Computed values

compound, symmetry, functional, remark, result
FeAl3Si2(100)/TiS2(0001) stack, -, r2SCAN+rVV10, this method failed a lab check: work of separation, work of separation W_sep 0.94 J m-2
Zn2V3N, P4132, DFT (r2SCAN), -, vibrational free energy F_vib at T = 50 K 54 meV per atom; vibrational free energy F_vib at T = 100 K 53 meV per atom; vibrational free energy F_vib at T = 200 K 43 meV per atom; vibrational free energy F_vib at T = 298 K 25 meV per atom; vibrational free energy F_vib at T = 600 K -70 meV per atom; vibrational free energy F_vib at T = 1000 K -253 meV per atom
BiTeSe, C2/m, r2SCAN + SOC, "The undoped crystal's own electrons and holes change the coefficient by 10 μV/K or more up to 10¹⁹ per cm³ at 300 K, up to 10²⁰ at 600 K and up to 10²⁰ at 900 K, and the second set's often at heavier doping and lower temperature too. Those values, of which some even have their sign reversed, hang on the gap, and on giving electrons and holes the same relaxation time. r2SCAN usually makes a gap too narrow. HSE06 gives these bands a gap of 0.04 eV", Seebeck coefficient S of the undoped material at room temperature along the principal axis of lowest conductivity 165 μV K⁻¹; Seebeck coefficient S of the undoped material at 600 K along the principal axis of lowest conductivity 174 μV K⁻¹; Seebeck coefficient S of the undoped material at 900 K along the principal axis of lowest conductivity 159 μV K⁻¹
CuRhScSi2, I-4m2, DFT (r2SCAN), -, "CIE 1976 lightness 76; CIELAB a* (+ red, − green) 0.00; b* coordinate in CIELAB colour space 10; chroma in the CIE L*a*b* colour space 10"
Ni2Co2PdPt, Imm2, r2SCAN+rVV10, -, net spin moment 1.0 μ_B/atom
Sn2InKGe3, Cmc21, DFT (r2SCAN), -, net spin moment 0.0 μ_B/atom
Hf5B6, Cmmm, DFT (r2SCAN), -, Hf 5d orbital occupancy per atom 3.0; normalized first moment of the occupied Hf 5d projected density of states about EF -2.50 eV; B 2p orbital occupancy per atom 2.5; normalized first moment of the occupied B 2p projected density of states about EF -3.77 eV
C18H10FeN6Pd, Pnnm, r2SCAN+rVV10, -, c-axis hole effective mass 2.5 mₑ; hole effective mass along the a axis 2.9 mₑ